Computed values

| Crystal | Symmetry | Functional | Result |
|---|---|---|---|
| C12H6Li2O4 | P2_1/c | r²SCAN with spin–orbit coupling | valence-band spin splitting 0.00 meV; linear-in-k valence-band spin-splitting parameter 0.00 eV Å; energy separation of the spin-split conduction bands 0.00 meV; conduction-band spin-splitting coefficient α 0.00 eV Å |
| Tl3YSb2S6 | C2/m | r²SCAN with spin–orbit coupling | valence-band spin splitting 0.00 meV; linear-in-k valence-band spin-splitting parameter 0.00 eV Å; energy separation of the spin-split conduction bands 0.00 meV; conduction-band spin-splitting coefficient α 0.00 eV Å |
| Na3Ca(CO3)(PO4) | P2_1/m | r²SCAN with spin–orbit coupling | valence-band spin splitting 0.00 meV; linear-in-k valence-band spin-splitting parameter 0.00 eV Å; energy separation of the spin-split conduction bands 0.00 meV; conduction-band spin-splitting coefficient α 0.00 eV Å |
| Ba8As3PBr4 | R-3m | r²SCAN with spin–orbit coupling | valence-band spin splitting 0.00 meV; linear-in-k valence-band spin-splitting parameter 0.00 eV Å; energy separation of the spin-split conduction bands 0.00 meV; conduction-band spin-splitting coefficient α 0.00 eV Å |
| Rb4BeAs2 | R-3m | r²SCAN with spin–orbit coupling | valence-band spin splitting 0.00 meV; linear-in-k valence-band spin-splitting parameter 0.00 eV Å; energy separation of the spin-split conduction bands 0.00 meV; conduction-band spin-splitting coefficient α 0.00 eV Å |
| Cs3SrGe2Cl9 | P-3m1 | r²SCAN with spin–orbit coupling | valence-band spin splitting 0.00 meV; linear-in-k valence-band spin-splitting parameter 0.00 eV Å; spin-orbit split-off energy of the conduction band 0.19 eV; energy separation of the spin-split conduction bands 0.00 meV; conduction-band spin-splitting coefficient α 0.00 eV Å |
| Rb3Nb2AsSe11 | Cc | r²SCAN with spin–orbit coupling | valence-band spin splitting 20 meV; energy separation of the spin-split conduction bands 2 meV |
| C14H14O3 | P2_1 | r²SCAN with spin–orbit coupling | valence-band spin splitting 0.00 meV; energy separation of the spin-split conduction bands 0.00 meV |
| RhTaO4 | P2/c | r²SCAN with spin–orbit coupling | valence-band spin splitting 0.00 meV; linear-in-k valence-band spin-splitting parameter 0.00 eV Å; energy separation of the spin-split conduction bands 0.00 meV; conduction-band spin-splitting coefficient α 0.00 eV Å |
| BaCa2Y6O12 | P-6 | r²SCAN with spin–orbit coupling | valence-band spin splitting 0.00 meV; energy separation of the spin-split conduction bands 0.00 meV |
| BaTe | P6_3/mmc | r²SCAN with spin–orbit coupling | valence-band spin splitting 0.00 meV; linear-in-k valence-band spin-splitting parameter 0.00 eV Å; energy separation of the spin-split conduction bands 0.00 meV; conduction-band spin-splitting coefficient α 0.00 eV Å |
| Ba3MgGeN4 | Pnna | r²SCAN with spin–orbit coupling | valence-band spin splitting 0.00 meV; linear-in-k valence-band spin-splitting parameter 0.00 eV Å; energy separation of the spin-split conduction bands 0.00 meV; conduction-band spin-splitting coefficient α 0.00 eV Å |
| Ge2SeS | Pmc21 | r²SCAN with spin–orbit coupling | valence-band spin splitting 12 meV; linear-in-k valence-band spin-splitting parameter 0.14 eV Å; energy separation of the spin-split conduction bands 2 meV; conduction-band spin-splitting coefficient α 0.05 eV Å |
| CaPO3 | P21/c | r²SCAN with spin–orbit coupling | valence-band spin splitting 0.00 meV; linear-in-k valence-band spin-splitting parameter 0.00 eV Å; energy separation of the spin-split conduction bands 0.00 meV; conduction-band spin-splitting coefficient α 0.00 eV Å |
| C7H11N3O5 | P2_1 | r²SCAN with spin–orbit coupling | valence-band spin splitting 0.00 meV; energy separation of the spin-split conduction bands 0.00 meV |
| C14H14CdN4S2 | P2_1/c | r²SCAN with spin–orbit coupling | valence-band spin splitting 0.00 meV; linear-in-k valence-band spin-splitting parameter 0.00 eV Å; energy separation of the spin-split conduction bands 0.00 meV; conduction-band spin-splitting coefficient α 0.00 eV Å |
| BiTiSbO6 | P312 | r²SCAN with spin–orbit coupling | valence-band spin splitting 0.00 meV; energy separation of the spin-split conduction bands 47 meV; conduction-band spin-splitting coefficient α 0.54 eV Å |
| Rb2Pb(OH)6 | R-3 | r²SCAN with spin–orbit coupling | valence-band spin splitting 0.00 meV; linear-in-k valence-band spin-splitting parameter 0.00 eV Å; energy separation of the spin-split conduction bands 0.00 meV; conduction-band spin-splitting coefficient α 0.00 eV Å |
| K3BiS3 | P2_13 | r²SCAN with spin–orbit coupling | valence-band spin splitting 32 meV; energy separation of the spin-split conduction bands 0.00 meV; conduction-band spin-splitting coefficient α 0.08 eV Å |
| Sr5Cu2N4 | P4/ncc | r²SCAN with spin–orbit coupling | valence-band spin splitting 0.00 meV; linear-in-k valence-band spin-splitting parameter 0.00 eV Å; energy separation of the spin-split conduction bands 0.00 meV; conduction-band spin-splitting coefficient α 0.00 eV Å |
| ordered Ba0.5Sr0.5Te2 | P4/nbm | r²SCAN with spin–orbit coupling | valence-band spin splitting 0.00 meV; linear-in-k valence-band spin-splitting parameter 0.00 eV Å; energy separation of the spin-split conduction bands 0.00 meV; conduction-band spin-splitting coefficient α 0.00 eV Å |
| KTaBr6 | F-43m | r²SCAN with spin–orbit coupling | valence-band spin splitting 0.00 meV; energy separation of the spin-split conduction bands 0.00 meV |
| Cs4CuAgAs2 | C2/m | r²SCAN with spin–orbit coupling | valence-band spin splitting 0.00 meV; linear-in-k valence-band spin-splitting parameter 0.00 eV Å; energy separation of the spin-split conduction bands 0.00 meV; conduction-band spin-splitting coefficient α 0.00 eV Å |
| Rb4ZnF6 | R-3c | r²SCAN with spin–orbit coupling | valence-band spin splitting 0.00 meV; linear-in-k valence-band spin-splitting parameter 0.00 eV Å; energy separation of the spin-split conduction bands 0.00 meV; conduction-band spin-splitting coefficient α 0.00 eV Å |